DFT results

InScN₂ [R3m] by DFT-PBEsol → volume of the conventional unit cell (hexagonal axes) 178.0 Å³, number of formula units Z 3
yttrium fluoroselenide [C2/m] by hybrid DFT (HSE06) → volume of the conventional unit cell (Z = 4) 255.3 Å³
HfRhNiZn [I4̄m2] by mBEEF → volume of the conventional unit cell 113.7 Å³, number of atoms in the cell 8
GeO2 [Cmc21] by rVV10 → volume of the conventional unit cell 134.8 Å³, number of atoms in the cell 12, volume per atom 11.23 Å³
Mn4AlSnGe [P4/nmm] by DFT (r2SCAN) → volume of the conventional unit cell 223.2 Å³, number of formula units Z 2
cesium niobate [Pm3̄m] by DFT (LDA) → volume of the conventional unit cell 67.47 Å³, number of formula units Z 1
Pd [Fm-3m] by rVV10 → volume of the conventional unit cell 63.06 Å³, number of atoms in the cell 4
TiHfZn₄ [F4̄3m] by MACE-MPA-0 (machine-learned potential) → volume of the conventional unit cell 377.3 Å³, number of atoms in the cell 24
Sb3GaP4 [P3m1] by DFT-PBEsol → volume of the conventional unit cell (Z = 1) 232.0 Å³
Hf₄Zr₂CoBi₂ [Amm2] by MACE-MPA-0 (machine-learned potential) → volume of the conventional unit cell 390.2 Å³, number of atoms in the cell 18, volume per atom 21.68 Å³
MgRuGa [Pmmm] by HISS → volume of the conventional unit cell 53.15 Å³, number of formula units Z 1
BaLaBS₄ [C2/m] by DFT-PBEsol → volume of the conventional unit cell (28 atoms) 658.6 Å³
HoMg [Pm3̄m] by DFT-PBE → volume of the conventional unit cell 53.80 Å³, number of atoms in the cell 2
SnGeSe₂ [P2₁/m] by r²SCAN+rVV10 → volume of the conventional unit cell 204.7 Å³, number of atoms in the cell 8
BaV₆O₁₆ [P1̄] by r²SCAN+U → volume of the conventional unit cell 1036 Å³, number of atoms in the cell 69
MgZnSi₂As₄ [Pc] by DFT-PBEsol → volume of the conventional unit cell 357.7 Å³, number of formula units Z 2
Zr₂MoN₃ [P3̄m1] by DFT-PBE → volume of the conventional unit cell (6 atoms) 68.65 Å³
Na₂Be₃Al₂F₁₄ [P1] by r²SCAN+rVV10 → volume of the conventional unit cell 263.6 Å³, number of atoms in the cell 21
covellite CuS [P63/mmc] by r²SCAN+rVV10 → volume of the conventional unit cell 198.6 Å³, number of formula units Z 6
monoclinic hafnia by SevenNet-0 (machine-learned potential) → volume of the conventional unit cell (12 atoms) 139.6 Å³, volume per atom 11.63 Å³
HfWO₅ [I4mm] by DFT-PBE → volume of the conventional unit cell 274.1 Å³, number of formula units Z 2
Ag₂Au₂Ge [C2/m] by DFT (r2SCAN) → volume of the conventional unit cell (Z = 4) 354.4 Å³
Nb₄AsP₃ [C2] by DFT-PBE → volume of the conventional unit cell (16 atoms) 262.9 Å³, volume per atom 16.43 Å³
Co2Au2InSb [P-6m2] by DFT-PBEsol → volume of the conventional unit cell (6 atoms) 95.51 Å³
La₂PtO₄ [I4/mmm] by DFT-PBEsol → volume of the conventional unit cell (Z = 2) 204.4 Å³, volume per atom 14.60 Å³
EuThIr₄ [F4̄3m] by DFT (r2SCAN) → volume of the conventional unit cell (24 atoms) 446.4 Å³
potassium metaarsenate [P2₁2₁2₁] by DFT (r2SCAN) → volume of the conventional unit cell (Z = 4) 351.4 Å³
Ga2(HPO3)3 [P63/m] by DFT (r2SCAN) → volume of the conventional unit cell (Z = 2) 396.1 Å³
Hg₂NI [P6₃/mmc] by PET-MAD-S 1.6 (machine-learned potential) → volume of the conventional unit cell 455.9 Å³, number of atoms in the cell 16
H₅NCl₂ [Imm2] by r²SCAN+D3(BJ) → volume of the conventional unit cell (16 atoms) 216.9 Å³
La₂AuSb [P4/mmm] by DFT (r2SCAN) → volume of the conventional unit cell 115.7 Å³, number of atoms in the cell 4
W4ZnGeC2 [P-6m2] by PET-OMAD-S (machine-learned potential) → volume of the conventional unit cell (Z = 1) 105.3 Å³